Computed values

Crystal & Theory & Remark & Result \\
\hline
compound Pt3Pb & r²SCAN & - & relative volume change upon formation from the pure elements -10.98 %; formation enthalpy -45.56 kJ/mol; signed distance to the convex hull of competing phases (negative if stable) 13.36 kJ/mol; Young's modulus 134.200 GPa; bulk modulus 192.0 GPa; modulus of rigidity 48.5 GPa \\
Cu6Sn5 in which Pd and In respectively replace 4 of 12 Cu and 2 of 10 Sn atoms & r²SCAN & - & relative volume change upon formation from the pure elements -6.09 %; formation enthalpy -0.2470 eV/atom; signed distance to the convex hull of competing phases (negative if stable) 0.0031 eV/atom \\
compound FeGa & r²SCAN & - & relative volume change upon formation from the pure elements -14.25 %; formation enthalpy -19.98 kJ/mol; signed distance to the convex hull of competing phases (negative if stable) 2.14 kJ/mol; Young's modulus 140.000 GPa; bulk modulus 130.0 GPa; modulus of rigidity 53.0 GPa \\
Cu10Sb3 in which Pt and Zn respectively replace 8 of 20 Cu and 1 of 6 Sb atoms & r²SCAN & it fails the test of stability & relative volume change upon formation from the pure elements -10.25 %; formation enthalpy -0.1600 eV/atom; signed distance to the convex hull of competing phases (negative if stable) 0.1438 eV/atom \\
Ni3In7 with Sn on 7 of 14 In sites & r²SCAN & - & relative volume change upon formation from the pure elements -10.2 %; formation enthalpy -0.140 eV/atom; signed distance to the convex hull of competing phases (negative if stable) 0.037 eV/atom \\
Cu5Sn4 with Zn on 7 of 15 Cu sites and Al on 6 of 12 Sn sites & r²SCAN & it fails the test of stability & relative volume change upon formation from the pure elements 0.759 %; formation enthalpy -0.0342 eV/atom; signed distance to the convex hull of competing phases (negative if stable) 0.095 eV/atom \\
Ag5Zn8 with Sn on 6 of 16 Zn sites & r²SCAN & it fails the test of stability & relative volume change upon formation from the pure elements 1.16 %; formation enthalpy 0.0626 eV/atom; signed distance to the convex hull of competing phases (negative if stable) 0.087 eV/atom \\
Cu3Sb with Ga substituted for 1 of the 6 Sb atoms & r²SCAN & - & relative volume change upon formation from the pure elements -11.9 %; formation enthalpy 0.0672 eV/atom; signed distance to the convex hull of competing phases (negative if stable) 0.087 eV/atom \\
CuGa2 with Al on 3 of 14 Ga sites & r²SCAN & - & relative volume change upon formation from the pure elements -5.98 %; formation enthalpy -0.0916 eV/atom; signed distance to the convex hull of competing phases (negative if stable) 0.021 eV/atom \\
Ni3Sn2 in which Cu and Zn respectively replace 1 of 12 Ni and 1 of 8 Sn atoms & r²SCAN & - & relative volume change upon formation from the pure elements -12.2 %; formation enthalpy -0.230 eV/atom; signed distance to the convex hull of competing phases (negative if stable) 0.022 eV/atom \\
compound AgIn2 & r²SCAN & - & relative volume change upon formation from the pure elements -3.84 %; formation enthalpy -12.63 kJ/mol; signed distance to the convex hull of competing phases (negative if stable) -4.83 kJ/mol; Young's modulus 51.000 GPa; bulk modulus 61.4 GPa; modulus of rigidity 18.7 GPa \\
compound PdSn4 & r²SCAN & - & relative volume change upon formation from the pure elements -3.63 %; formation enthalpy -121.0 kJ/mol; signed distance to the convex hull of competing phases (negative if stable) 0.305 kJ/mol \\
Cu3Sb with Al substituted for 3 of the 6 Sb atoms & r²SCAN & - & relative volume change upon formation from the pure elements -8.90 %; formation enthalpy -0.0436 eV/atom; signed distance to the convex hull of competing phases (negative if stable) 0.0573 eV/atom \\
compound PtIn2 & r²SCAN & - & relative volume change upon formation from the pure elements -3.24 %; formation enthalpy -176.1 kJ/mol; signed distance to the convex hull of competing phases (negative if stable) -14.4 kJ/mol; Young's modulus 85.1 GPa; bulk modulus 108 GPa; modulus of rigidity 31 GPa \\
Pt2Al3 with Ga substituted for 3 of the 12 Al atoms & r²SCAN & - & relative volume change upon formation from the pure elements -0.900 %; formation enthalpy -0.976 eV/atom; signed distance to the convex hull of competing phases (negative if stable) 0.0085 eV/atom \\
compound Pt5Ga3 & r²SCAN & - & relative volume change upon formation from the pure elements -11.2 %; formation enthalpy -454.4 kJ/mol; signed distance to the convex hull of competing phases (negative if stable) 8.0 kJ/mol; Young's modulus 150 GPa; bulk modulus 212 GPa; modulus of rigidity 54 GPa \\